Computed values

crystal & symmetry & method & result \\
\hline
CoNi$_2$CuSn$_4$ & P3m1 & PBEsol & unit cell volume (Z = 1) 136.1 Å³ \\
PdRu3 & Pm-3m & r2SCAN+rVV10 & volume of the conventional unit cell 54.72 Å³; number of formula units Z 1 \\
ordered AlSb$_{0.5}$As$_{0.5}$ & I$\bar{4}$2d & HSE06+D3 & conventional cell volume (16 atoms) 399.0 Å³; volume per atom 24.94 Å³ \\
Zn2SSe & P-4m2 & Stillinger-Weber (force field) & volume of the unit cell (4 atoms) 85.90 Å³ \\
Mg3Sc4Ru & P4/mmm & SevenNet-l3i5 (machine-learned potential) & unit cell volume (Z = 1) 173.8 Å³ \\
LiAuS & Fddd & r2SCAN & cell volume (48 atoms) 914.9 Å³; volume per atom 19.06 Å³ \\
BaCdOS & Cmcm & r2SCAN & cell volume V 348.5 Å³; number of atoms in the cell 16 \\
Ti6In2N & Fm-3m & PET-OMAD-S (machine-learned potential) & unit-cell volume 563.9 Å³; number of formula units Z 4 \\
RbYO$_2$ & R$\bar{3}$m & r2SCAN & volume of the unit cell (hexagonal axes) 205.1 Å³; number of formula units Z 3 \\
ordered Ga$_{0.5}$Al$_{0.5}$Sb & P$\bar{4}$m2 & PET-MAD-S 1.6 (machine-learned potential) & unit cell volume (4 atoms) 117.0 Å³ \\
Sr2FeSi2O7 & P-421m & PBE+U & volume of the unit cell (24 atoms) 350.4 Å³ \\
Ge$_3$Si$_2$C & P3m1 & r2SCAN & volume of the conventional unit cell 109.1 Å³; number of formula units Z 1 \\
CoBiTe & Pmn21 & r2SCAN & cell volume (6 atoms) 133.7 Å³; volume per atom 22.28 Å³ \\
Sc$_4$CoNi$_2$Zn & R$\bar{3}$m & r2SCAN & cell volume V (hexagonal axes) 392.6 Å³; number of formula units Z 3; volume per atom 16.36 Å³ \\
Li$_7$TaO$_6$ & R3 & r2SCAN & cell volume (hexagonal axes, Z = 3) 385.6 Å³ \\
ordered HfSn$_{0.5}$Si$_{0.25}$Ge$_{0.25}$O$_4$ & P$\bar{4}$m2 & r2SCAN & cell volume V 289.1 Å³; number of atoms in the cell 24 \\
LiMg$_2$Sn$_2$ & P$\bar{3}$m1 & r2SCAN & cell volume 123.8 Å³; number of atoms in the cell 5 \\
HgCu5 & P-62m & BLYP & unit cell volume 83.27 Å³; number of formula units Z 1 \\
PtPdNi$_4$ & F$\bar{4}$3m & HISS & cell volume V (24 atoms) 296.3 Å³ \\
BaRu$_2$Ga$_5$ & Immm & r2SCAN & volume of the conventional unit cell 336.0 Å³; number of atoms in the cell 16 \\
CuFeH4 & Cmmm & PBE & volume of the conventional unit cell (12 atoms) 86.31 Å³ \\
ZnInF$_5$ & C2/c & r2SCAN & conventional cell volume 377.4 Å³; number of formula units Z 4 \\
InGaSb2 & P3m1 & LDA & unit cell volume 369.4 Å³; number of formula units Z 3 \\
Sc3Pt & Cmcm & r2SCAN & cell volume (Z = 4) 349.0 Å³; volume per atom 21.81 Å³ \\